Calculated properties

MoRu (space group R$\bar{3}$m, rhombohedral) / DFT-PBEsol / density of states within about 0.2 eV of the Fermi level 1.006 states/eV per atom / mean Fermi velocity 5.739 10⁵ m/s
wurtzite BN, +0.8% biaxial strain in the (11-20) plane / PBEsol on HSE06 bands + SOC / electron mobility at 300 K (mean over directions) 2106 cm²/(V s) / electron mobility at 300 K (in the strained plane, on average) 2120 cm²/(V s) / electron mobility at 300 K (normal to the strained plane) 2080 cm²/(V s) / hole mobility at 300 K (mean over directions) 562.1 cm²/(V s) / hole mobility at 300 K (in the strained plane, on average) 361.2 cm²/(V s) / hole mobility at 300 K (normal to the strained plane) 964.0 cm²/(V s) [measured: unstrained BN (cubic, F-43m): electron mobility 200 cm²/(V s) (300 K), hole mobility 500 cm²/(V s) (300 K)]
Au$_3$Si$_3$P$_5$ (space group Cm, monoclinic) / r2SCAN+rVV10 / density 5.92 g/cm³ / cohesive energy 4.09 eV/atom
Na$_2$AgCu$_3$O$_6$ (space group C2/m, monoclinic) / r2SCAN+rVV10 / formation energy -0.96 eV per atom
Tl$_2$HgO$_2$ (space group C2/m, monoclinic) / rev-vdW-DF2 / volume 22.9 Å³ per atom
Au2MnAl (space group Fm-3m), (111) surface / RPBE / adsorption energy of H by RPBE 0.18 eV
Ti$_2$CoCu (space group P4/mmm, tetragonal) / DFT-r2SCAN / formation energy -0.23 eV per atom
hexagonal WC / DFT-r2SCAN / resistivity at 300 K 12.8 μΩ cm [measured: resistivity 19 μΩ cm]
Ca$_2$MgAs$_2$ (space group Cmc2$_1$, orthorhombic) / DFT-r2SCAN / net magnetic moment 0.00 μB per atom
Na$_7$TlSe$_2$ (space group I4/mmm, tetragonal) / r2SCAN+rVV10, from the optical spectrum / plasma energy of the free electrons 2.78 eV
LaCu$_5$Si$_3$ (space group Cmcm, orthorhombic) / DFT-r2SCAN / formation energy -0.35 eV per atom
TiN: the TiN(001) surface with 1 N, 1 O and 2 H added, structure c8e6b6 / PBEsol / energy from the start -0.45 eV
Rb$_5$Mn$_6$F$_{17}$ (space group Cmmm, orthorhombic) / r2SCAN+U / volume 15.1 Å³ per atom
titanite-type CaTiGeO$_5$ (space group P2$_1$/c, monoclinic), no spin / DFT-r2SCAN / density 4.12 g/cm³ / cohesive energy 5.97 eV/atom
NaBaBi (space group P$\bar{6}$2m, hexagonal) / DFT-PBE / net magnetic moment 0.00 μB per atom
RbLa$_2$F$_7$ (space group P$\bar{1}$, triclinic) / DFT-PBE / volume 20.8 Å³ per atom
SrNb$_2$O$_6$ (space group P6$_3$/mcm, hexagonal) / r2SCAN, of the electrons alone / refractive index 2.025 / birefringence 0.378
CsRbAu2 (space group C2/c) / DFT-r2SCAN / density 6.70 g/cm³ / energy above competing phases 22 meV/atom / cohesive energy 2.39 eV/atom
HfSnN$_2$ (space group P4/nmm, tetragonal) / DFT-HSE06 / formation energy -0.69 eV per atom
BaRuHgGe (space group P4/nmm, tetragonal) / DFT-r2SCAN / phonon-limited resistivity at 300 K along the best direction in r2SCAN 49.82 μΩ cm / ratio of the highest to the lowest resistivity by direction in r2SCAN 2.16 / phonon-limited resistivity at 77 K by Ziman's formula in r2SCAN 13.20 μΩ cm / rise of the phonon-limited resistivity with temperature at 300 K in r2SCAN 0.344 % per K / Drude lifetime of the electrons at 300 K in r2SCAN 8.6 fs / plasma energy in r2SCAN 3.06 eV
brookite TiO2 (space group Pbca), -0.5% biaxial strain in the (001) plane / RPBE / computed smallest direct gap 2.367 eV [measured: unstrained TiO2 (brookite, Pbca): band gap 3.0 eV]
ordered GeSe$_{0.5}$Te$_{0.5}$ (space group Pmn2$_1$, orthorhombic), +3.38% shear strain between [001] and [010] / r2SCAN+rVV10 / hole mass (harmonic mean over directions) 0.205 m_e / energy relative to the unstrained cell 1.215 meV/atom / shear stress 0.432 GPa
tetragonal BaO$_2$ (space group I4/mmm, tetragonal), +4.5% shear strain between [110] and [001] / DFT-PBEsol / lowest optical phonon at the zone centre (negative if imaginary) 162.5 cm⁻¹
Ni$_2$SeBr$_2$ (space group P$\bar{3}$m1, trigonal) / r2SCAN+rVV10 / net magnetic moment 0.00 μB per atom